Computed values

* Rb2Mn3F12 (R-3m): r²SCAN+U volumetric mass density 3.66 g/cm³, decomposition energy ΔEd (compound minus competing phases) 33 meV/atom
* infinite-layer CaCuO2: DFT (r2SCAN) volumetric mass density 4.84 g/cm³, crystal binding energy relative to isolated atoms 4.92 eV per atom
* K2NaInSb2 (Cmce): r²SCAN+rVV10 volumetric mass density 3.82 g/cm³, decomposition energy ΔEd (compound minus competing phases) -72 meV/atom, crystal binding energy relative to isolated atoms 2.49 eV per atom; vs experiment: K2NaInSb2 (phase not stated): density 3.784 g/cm³ (calculated from X-ray cell)
* LaPdBi2 (P4/nmm): r²SCAN+rVV10 volumetric mass density 10.17 g/cm³, decomposition energy ΔEd (compound minus competing phases) 4 meV/atom, crystal binding energy relative to isolated atoms 4.26 eV per atom, D(EF) 0.67 per eV per atom
* Rb2VO3F (Cm): DFT (r2SCAN) volumetric mass density 4.08 g/cm³, decomposition energy ΔEd (compound minus competing phases) 77 meV/atom, crystal binding energy relative to isolated atoms 4.78 eV per atom
* Tl4MgTe3 (I4/mcm): r²SCAN+rVV10 volumetric mass density 8.33 g/cm³, decomposition energy ΔEd (compound minus competing phases) 67 meV/atom, crystal binding energy relative to isolated atoms 2.77 eV per atom, D(EF) 0.01 per eV per atom
* SmOs2B2 (Fddd): DFT (r2SCAN) volumetric mass density 12.35 g/cm³, decomposition energy ΔEd (compound minus competing phases) -48 meV/atom, D(EF) 0.32 per eV per atom
* KLa2FeO4 (P-3m1): DFT (r2SCAN) volumetric mass density 4.91 g/cm³, decomposition energy ΔEd (compound minus competing phases) 132 meV/atom, crystal binding energy relative to isolated atoms 5.75 eV per atom
* KPbNbTcO6 (F-43m): DFT (r2SCAN) volumetric mass density 6.98 g/cm³, crystal binding energy relative to isolated atoms 5.48 eV per atom
* Lu2Pt2Sn (P42/mnm): DFT (r2SCAN) volumetric mass density 13.72 g/cm³, decomposition energy ΔEd (compound minus competing phases) 37 meV/atom, crystal binding energy relative to isolated atoms 5.85 eV per atom, D(EF) 0.42 per eV per atom
* ScNiAl5Si (R3m): DFT (r2SCAN) volumetric mass density 3.11 g/cm³, crystal binding energy relative to isolated atoms 4.20 eV per atom, D(EF) 0.34 per eV per atom
* Rb2Au7As4 (C2): DFT (PBE) volumetric mass density 7.92 g/cm³, decomposition energy ΔEd (compound minus competing phases) -5 meV/atom, crystal binding energy relative to isolated atoms 2.89 eV per atom, D(EF) 0.07 per eV per atom
* thiocyanogen (C2/c): r²SCAN+D4 volumetric mass density 1.68 g/cm³, decomposition energy ΔEd (compound minus competing phases) 555 meV/atom
* sodium tetraiodoaluminate (Pmn2_1): r²SCAN+rVV10 volumetric mass density 3.86 g/cm³, decomposition energy ΔEd (compound minus competing phases) 27 meV/atom, crystal binding energy relative to isolated atoms 2.77 eV per atom
* AcIr4B4 (P42/n): DFT (r2SCAN) volumetric mass density 14.28 g/cm³, decomposition energy ΔEd (compound minus competing phases) -2 meV/atom, crystal binding energy relative to isolated atoms 6.89 eV per atom, D(EF) 0.27 per eV per atom
* Cs2RbAu3 (Immm): DFT (r2SCAN) volumetric mass density 6.60 g/cm³, decomposition energy ΔEd (compound minus competing phases) 32 meV/atom, crystal binding energy relative to isolated atoms 2.38 eV per atom
* Li3MnH6 (R-3): DFT (r2SCAN) volumetric mass density 1.65 g/cm³, decomposition energy ΔEd (compound minus competing phases) 16 meV/atom, crystal binding energy relative to isolated atoms 2.48 eV per atom
* Eu3Cu2P2N (R-3m): DFT (r2SCAN) volumetric mass density 7.29 g/cm³, decomposition energy ΔEd (compound minus competing phases) 27 meV/atom, crystal binding energy relative to isolated atoms 4.27 eV per atom, D(EF) 1.03 per eV per atom
* CrAu2 (Pnma): DFT (r2SCAN) volumetric mass density 14.72 g/cm³, decomposition energy ΔEd (compound minus competing phases) 6 meV/atom, crystal binding energy relative to isolated atoms 3.54 eV per atom, D(EF) 0.35 per eV per atom
* HfNbN2 (R-3m): DFT (r2SCAN) volumetric mass density 11.10 g/cm³, decomposition energy ΔEd (compound minus competing phases) 100 meV/atom, crystal binding energy relative to isolated atoms 7.12 eV per atom, D(EF) 0.32 per eV per atom
* Rb2AgInI6 (P2_1/c): r²SCAN+rVV10 volumetric mass density 4.95 g/cm³, decomposition energy ΔEd (compound minus competing phases) 17 meV/atom, crystal binding energy relative to isolated atoms 2.61 eV per atom
* Th7As4O8 (P2/m): DFT (r2SCAN) volumetric mass density 8.76 g/cm³, decomposition energy ΔEd (compound minus competing phases) 153 meV/atom, crystal binding energy relative to isolated atoms 7.06 eV per atom
* K3PdO2 (C2/m): DFT (r2SCAN) volumetric mass density 3.24 g/cm³, crystal binding energy relative to isolated atoms 3.08 eV per atom
* BiInSe (R-3m): r²SCAN+rVV10 volumetric mass density 6.82 g/cm³, crystal binding energy relative to isolated atoms 3.02 eV per atom, D(EF) 0.05 per eV per atom